First-principles data

compound  symmetry  system  theory  remark  result
F7SrTa  P2_1/m, #11  hole self-trapping  r2SCAN meta-GGA  -  polaron stabilization energy 1.61 eV; level position above the VBM 4.19 eV; lattice deformation energy 2.58 eV
Ba3Ge4  Cmmm  -  r2SCAN meta-GGA  -  distance to the convex hull 0.0 meV per atom; E_coh 3.77 eV per atom; ρ 5.27 g/cm^3
Cu2STe  P-4m2, #115  -  r2SCAN meta-GGA  -  S 3p PDOS per atom integrated over occupied states 4.9; normalized first moment of the occupied S 3p projected density of states about E_F -3.58 eV
ZrMo2SiC4  P3m1  -  r2SCAN meta-GGA  -  heat of formation 0.02 eV per atom
Cu4GaLa  F-43m, #216  -  r2SCAN meta-GGA  -  volume 15.8 Å³/atom
SrAl2ZrO6  R32  -  GW (G₀W₀@r2SCAN)  -  computed energy gap 5.43 eV
HfLiRbS3  Cmcm, #63  F substitutional on S, site 4c at 0 0.95 0.25, in the growth that favours it most  r2SCAN with HSE06 band edges  further charges may be stable  defect formation enthalpy with the Fermi energy at midgap -0.18 eV
C18H10N4O4Zn  P-1, #2  -  r2SCAN+rVV10  -  electron effective mass m* 5.20 mₑ
Na2MnSnS4  C2  -  r2SCAN+rVV10  -  ρ 3.16 g/cm^3; energy above the lowest-energy combination of other phases 44 meV per atom; E_coh 3.71 eV per atom
ZnInAl3  Cm  -  WC  -  density of states within about 0.4 eV of the Fermi energy 0.397 states/eV per atom
CuNiZn4  C2/m, #12  -  r2SCAN meta-GGA  -  elastic tensor component C44 97.6 GPa; elastic tensor component C55 64.8 GPa; elastic tensor component C66 96.8 GPa; elastic tensor component C15 -33.6 GPa; elastic tensor component C25 -6.1 GPa; elastic tensor component C35 35.4 GPa
MgInAlSe4  I-4  at 300 K  r2SCAN+rVV10  -  frequency below which phonons contribute 50% of κ_L in 100 nm grains 42 cm-1; frequency below which phonons contribute 90% of κ_L in 100 nm grains 92 cm-1
Fe4Mn5Pd  P4/mmm, #123  -  WC  -  net magnetic moment μ 1.67 Bohr magnetons per atom
Rb4AuHCl2  P2/m  -  HSE06 hybrid DFT  -  computed energy gap 3.49 eV
(21-30) NTa3 surface  P6_322, #182  -  r2SCAN meta-GGA  -  electron work function 3.71 eV
CuNi  Pnma, #62  -  r2SCAN meta-GGA  -  ρλ along the worst axis 12.1 ×10⁻¹⁶ Ω m²; spin polarization P of the electric current 77 %